Calculated properties

Compound	Space group	Case	Functional	Remark	Result
tetragonal Li3NbO4	I4/mmm, No. 139	-	r²SCAN	-	elastic modulus c11 363 GPa; elastic modulus c12 90.2 GPa; elastic modulus c13 51.2 GPa; elastic modulus c33 118 GPa; elastic modulus c44 106 GPa; elastic modulus c66 118 GPa
Ir (110)–ML GeSe interface	-	-	r2SCAN+rVV10 with HSE06 band edges	the sheet didn't stay whole; this method failed a lab check: a barrier's change between two contacts, against spectra	E_c − E_F at the interface 1.092 eV; E_F − E_v at the interface 0.778 eV
MgMn2O8	-	W-on-Mn substitution in a sheet, on 1 of 6 sublattice sites	r2SCAN+rVV10	doubtful: the run may have ended in a false, metastable or unconverged electronic or spin state	E_vac − E_F 8.71 eV
MoFeIr2	Pmmm	-	SevenNet-0 (machine-learned potential)	not the ground state	lowest q = 0 optical phonon frequency ν_opt (minus sign if imaginary) 83.54 cm-1
tetragonal Ta2Si(001) slab	I4/mcm, No. 140	-	r²SCAN	-	E_vac − E_F 4.56 eV
rhombohedral ZnAl4As4Se	R3m, No. 160	-	r²SCAN	-	specific heat c at T = 300 K 0.406 kJ/(kg K)
trigonal Cd2Hg2SSe3(11-20) slab	P3m1, No. 156	10.7 Å slab	r²SCAN	-	calculated band gap 1.25 eV
triclinic RaCuP2O7	P-1, No. 2	-	r2SCAN+U	-	V_zz(Ra) -18.5 ×10²¹ V/m²; (V_xx − V_yy)/V_zz at the Ra site 0.26; V_zz(Cu) -18.3 ×10²¹ V/m²; (V_xx − V_yy)/V_zz at the Cu site 0.06; Cu quadrupolar coupling constant C_Q (absolute value) 97.4 MHz; Cu NQR frequency ν_NQR (highest line) 48.7 MHz
SrHfGeO5	C2/c	-	r²SCAN	-	calculated minimum direct band gap 4.35 eV; calculated band gap with SOC 4.34 eV
triclinic C20H32Cl2CuN4O12	P-1, No. 2	-	r2SCAN+rVV10	-	N 2p orbital occupancy per atom 2.2; band center ε_2p − E_VBM of occupied N states -7.05 eV; H 1s orbital occupancy per atom 0.5; band center ε_1s − E_VBM of occupied H states -7.00 eV; Cu 3d orbital occupancy per atom 9.2; band center ε_3d − E_VBM of occupied Cu states -2.07 eV
orthorhombic NbFeGa	Imma, No. 74	-	r²SCAN	-	L* value 78; CIE 1976 a* coordinate 2; colour coordinate b* 1; C* value in CIELAB color space 2
Ag3ZnGa6	P-3m1	-	r²SCAN	-	Ga 4p orbital occupancy per atom 2.2; DOS-weighted average of E − E_F over occupied Ga 4p states -4.15 eV
Co9CuSn2	P-3m1	-	GGA-PBEsol	-	cell volume per atom 12.0 Å³ per atom
amorphous Hf67Al33 oxynitride with 14% N	-	-	r2SCAN+rVV10	a learned potential made the glass; this method failed its lab check; its conductivities tend to be low	κ_AF(600 K) 0.999 W/mK
tetragonal IrPd5Si3	I-4m2, No. 119	-	LDA	-	D(E) averaged from about 0.2 eV below to about 0.2 eV above E_F 0.315 states/eV per atom
PtAu6In	Amm2	-	r²SCAN	-	compression modulus 153 GPa
triclinic Bi3SbGe2O10	P1, No. 1	-	r2SCAN+D3(BJ)	-	average high-frequency dielectric constant 4.732; long-wavelength refractive index n_∞ averaged over polarisation directions 2.175
cubic Na3AsS3	P2_13, No. 198	S-site vacancy, optimal growth conditions for forming the defect	r2SCAN with HSE06 band edges	-	defect formation energy at the valence band maximum (q = +2) -0.83 eV; defect formation energy at the valence band maximum (q = +1) -0.38 eV; defect formation energy at the valence band maximum (q = 0) 1.39 eV
tetragonal Pd8Si	I4/mmm, No. 139	-	r²SCAN	-	Pd–Pd nearest-neighbor distance 2.66 Å; nearest-neighbour bond length d(Pd–Si) 2.68 Å
trigonal Ca3Al3SbSi2O14	P321, No. 150	H interstitial	derived from HSE06, and from the study of a defect (r2SCAN, against HSE06's band edges)	-	formation energy of H⁺ with the Fermi level at the H donor level 2.15 eV
1T-HfS2	-	-	HSE06+D3	-	orientationally averaged effective hole mass (harmonic average) 0.795 m_0
C18H20N2O14S2	P-1	-	r2SCAN+rVV10	-	shear modulus G 5.0 GPa; E 13.9 GPa; transverse contraction ratio 0.38; volumetric mass density 1.73 g/cm³; bulk modulus −V(∂P/∂V) 17.1 GPa; Ranganathan–Ostoja-Starzewski anisotropy index 6.8
hexagonal C (0001) on SnF3 (100)	-	-	r2SCAN+rVV10	this method failed a lab check: work of separation	work of separation 0.174 J m-2
monoclinic Zr4Ti4CuAg3	Cm, No. 8	-	r²SCAN	-	E_form -0.06 eV per atom
Ba2Ir2As2N	P-1	-	r²SCAN	-	cell volume per atom 22.5 Å³ per atom
orthorhombic Y2OSe2	Pnma, No. 62	-	r²SCAN	-	shear modulus G 33.8 GPa; E 87.9 GPa; transverse contraction ratio 0.30; volumetric mass density 5.31 g/cm³; bulk modulus −V(∂P/∂V) 72.9 GPa; Ranganathan–Ostoja-Starzewski anisotropy index 0.49
TiMn2Al	Fm-3m	(110) surface, 6.2 Å film	GGA-PBEsol	doubtful	magnetic moment per atom 0.92 μ_B/atom
trigonal InSiTe3	P-31m, No. 162	H interstitial, optimal growth conditions for forming the defect	r2SCAN+rVV10 with HSE06 band edges	-	defect formation energy at the valence band maximum (q = +1) 0.91 eV; defect formation energy at the valence band maximum (q = -1) 2.52 eV
Ba2LaIrO6	Fm-3m	-	r²SCAN	-	mean Ir spin magnetic moment including the spin polarization it induces 1.98 μB
Cs2OsBr2F4	Fmmm	189Os Mössbauer spectrum	r2SCAN+rVV10	-	Os isomer shift relative to a ¹⁸⁹Ir source 1.09 mm/s
Sc2Zr2Zn	I4/mmm	-	r²SCAN	-	optical reflectivity R at 450 nm 50 %; optical reflectivity R at 550 nm 48 %; optical reflectivity R at 633 nm 58 %; optical reflectivity R at 650 nm 60 %
tetragonal CaRh2In	P4/mmm, No. 123	-	r²SCAN	-	ratio of absorption cross-section to particle volume for a small sphere suspended in water at wavelengths of 400 to 700 nm 22 μm²/μm³; ratio of absorption cross-section to particle volume for a small sphere suspended in water at wavelengths of 700 to 1350 nm 6.3 μm²/μm³